| crystal | space group | method | mean electron mass [electron masses] |
|---|---|---|---|
| Cs$_{2}$Cu$_{3}$TiF$_{12}$ | P2$_{1}$/c | DFT-r2SCAN | 12.00 |